Calculated properties

Ti2Pd9Sb [P4/mmm] was studied in r2SCAN, where its average partial charge on titanium by Bader partitioning equals 1.59 e, its average partial charge on palladium by Bader partitioning equals -0.41 e and its average partial charge on antimony by Bader partitioning equals 0.53 e.
Within r2SCAN, Zr₂Pd₄Al₃ [C2/m, monoclinic] is found to have an average partial charge on zirconium by Bader partitioning of 1.65 e, an average partial charge on palladium by Bader partitioning of -1.71 e and an average partial charge on aluminum by Bader partitioning of 1.18 e.